Calculated properties

Calculations on Tl₆Si₂O₇ (R3̄) with LDA yield a volume of the unit cell (hexagonal axes) of 932.0 Å³ and a number of atoms in the cell of 45.

Calculations on ZrAl₂Sn (I4/mmm) with r²SCAN yield a volume of the unit cell (8 atoms) of 153.2 Å³.